crystal & space group & theory & result \\
\hline
Ba6Sn2OS & Fm-3m & r2SCAN+rVV10 & zz component of the S electric-field-gradient tensor in its principal axis system 0.00 ×10²¹ V/m² \\
RbPbClF₂ & Cmcm, No. 63 & r2SCAN & zz component of the Rb electric-field-gradient tensor in its principal axis system 1.45 ×10²¹ V/m²; asymmetry parameter η of the Rb EFG tensor 0.82; absolute value of the nuclear quadrupole coupling constant of rubidium 4.66 MHz; highest nuclear quadrupole resonance frequency of rubidium 2.58 MHz; zz component of the Pb electric-field-gradient tensor in its principal axis system -13.5 ×10²¹ V/m²; asymmetry parameter η of the Pb EFG tensor 0.83 \\
SrCaCuGe₂Si & Fmmm, No. 69 & r2SCAN & zz component of the Sr electric-field-gradient tensor in its principal axis system 0.78 ×10²¹ V/m²; asymmetry parameter η of the Sr EFG tensor 0.37; absolute value of the nuclear quadrupole coupling constant of strontium 5.72 MHz; highest nuclear quadrupole resonance frequency of strontium 0.942 MHz; zz component of the Ca electric-field-gradient tensor in its principal axis system -0.24 ×10²¹ V/m²; asymmetry parameter η of the Ca EFG tensor 0.74 \\
LaPtSb & P63/mmc & r2SCAN+rVV10 & zz component of the Sb electric-field-gradient tensor in its principal axis system -14.8 ×10²¹ V/m²; asymmetry parameter η of the Sb EFG tensor 0.00; absolute value of the nuclear quadrupole coupling constant of antimony 194 MHz; highest nuclear quadrupole resonance frequency of antimony 58.3 MHz \\
Cr4Rh4Ir5 & I4/m & r2SCAN & zz component of the Cr electric-field-gradient tensor in its principal axis system -0.68 ×10²¹ V/m²; asymmetry parameter η of the Cr EFG tensor 0.79; absolute value of the nuclear quadrupole coupling constant of chromium 2.45 MHz; highest nuclear quadrupole resonance frequency of chromium 1.35 MHz; zz component of the Rh electric-field-gradient tensor in its principal axis system 1.59 ×10²¹ V/m² \\
MgPdZn₃ & P2₁/m, No. 11 & r2SCAN & zz component of the Mg electric-field-gradient tensor in its principal axis system 1.61 ×10²¹ V/m²; asymmetry parameter η of the Mg EFG tensor 0.43; absolute value of the nuclear quadrupole coupling constant of magnesium 7.77 MHz; highest nuclear quadrupole resonance frequency of magnesium 2.26 MHz; zz component of the Pd electric-field-gradient tensor in its principal axis system 2.06 ×10²¹ V/m²; asymmetry parameter η of the Pd EFG tensor 0.66 \\
K₂NaTlBr₆ & P2₁/c, No. 14 & r2SCAN+rVV10 & zz component of the K electric-field-gradient tensor in its principal axis system -0.66 ×10²¹ V/m²; asymmetry parameter η of the K EFG tensor 0.32; absolute value of the nuclear quadrupole coupling constant of potassium 0.959 MHz; highest nuclear quadrupole resonance frequency of potassium 0.488 MHz; zz component of the Na electric-field-gradient tensor in its principal axis system 0.194 ×10²¹ V/m²; asymmetry parameter η of the Na EFG tensor 0.48 \\
Y₆In₂Ga & P6̄2m, No. 189 & r2SCAN & zz component of the In electric-field-gradient tensor in its principal axis system 15.9 ×10²¹ V/m²; asymmetry parameter η of the In EFG tensor 0.00; absolute value of the nuclear quadrupole coupling constant of indium 297 MHz; highest nuclear quadrupole resonance frequency of indium 49.5 MHz; zz component of the Ga electric-field-gradient tensor in its principal axis system -5.63 ×10²¹ V/m²; asymmetry parameter η of the Ga EFG tensor 0.00 \\
PuB6 & Pm-3m & r2SCAN & zz component of the B electric-field-gradient tensor in its principal axis system -1.18 ×10²¹ V/m²; asymmetry parameter η of the B EFG tensor 0.00; absolute value of the nuclear quadrupole coupling constant of boron 1.16 MHz; highest nuclear quadrupole resonance frequency of boron 0.580 MHz \\
RbNaV₂O₆ & C2/c, No. 15 & r2SCAN & zz component of the Rb electric-field-gradient tensor in its principal axis system -3.49 ×10²¹ V/m²; asymmetry parameter η of the Rb EFG tensor 0.41; absolute value of the nuclear quadrupole coupling constant of rubidium 11.3 MHz; highest nuclear quadrupole resonance frequency of rubidium 5.79 MHz; zz component of the Na electric-field-gradient tensor in its principal axis system 0.53 ×10²¹ V/m²; asymmetry parameter η of the Na EFG tensor 0.93 \\
Sc₄Zr₂Sn₃C₃ & C2/c, No. 15 & r2SCAN & zz component of the Zr electric-field-gradient tensor in its principal axis system 3.06 ×10²¹ V/m²; asymmetry parameter η of the Zr EFG tensor 0.24; absolute value of the nuclear quadrupole coupling constant of zirconium 13.0 MHz; highest nuclear quadrupole resonance frequency of zirconium 3.86 MHz \\
La₂Ir₄ZnSn₃ & P4̄m2, No. 115 & r2SCAN & zz component of the La electric-field-gradient tensor in its principal axis system -3.58 ×10²¹ V/m²; asymmetry parameter η of the La EFG tensor 0.98; absolute value of the nuclear quadrupole coupling constant of lanthanum 17.8 MHz; highest nuclear quadrupole resonance frequency of lanthanum 3.43 MHz; zz component of the Zn electric-field-gradient tensor in its principal axis system 0.98 ×10²¹ V/m²; asymmetry parameter η of the Zn EFG tensor 0.00 \\
Sc₆PuO₁₂ & R3̄, No. 148 & r2SCAN+U & zz component of the Sc electric-field-gradient tensor in its principal axis system -4.20 ×10²¹ V/m²; asymmetry parameter η of the Sc EFG tensor 0.50; absolute value of the nuclear quadrupole coupling constant of scandium 22.3 MHz; highest nuclear quadrupole resonance frequency of scandium 4.66 MHz \\
RbK₂H₃ & Immm, No. 71 & r2SCAN & zz component of the Rb electric-field-gradient tensor in its principal axis system 1.72 ×10²¹ V/m²; asymmetry parameter η of the Rb EFG tensor 0.45; absolute value of the nuclear quadrupole coupling constant of rubidium 5.55 MHz; highest nuclear quadrupole resonance frequency of rubidium 2.87 MHz; zz component of the K electric-field-gradient tensor in its principal axis system -0.39 ×10²¹ V/m²; asymmetry parameter η of the K EFG tensor 0.95 \\
TaNi₈Rh₆ & P1̄, No. 2 & r2SCAN & zz component of the Ta electric-field-gradient tensor in its principal axis system 6.40 ×10²¹ V/m²; asymmetry parameter η of the Ta EFG tensor 0.30; absolute value of the nuclear quadrupole coupling constant of tantalum 491 MHz; highest nuclear quadrupole resonance frequency of tantalum 104 MHz \\
Rb₂HfAs₂S₆ & P3̄, No. 147 & r2SCAN+rVV10 & zz component of the Rb electric-field-gradient tensor in its principal axis system -1.83 ×10²¹ V/m²; asymmetry parameter η of the Rb EFG tensor 0.00; absolute value of the nuclear quadrupole coupling constant of rubidium 5.91 MHz; highest nuclear quadrupole resonance frequency of rubidium 2.95 MHz; zz component of the Hf electric-field-gradient tensor in its principal axis system -2.41 ×10²¹ V/m²; asymmetry parameter η of the Hf EFG tensor 0.00 \\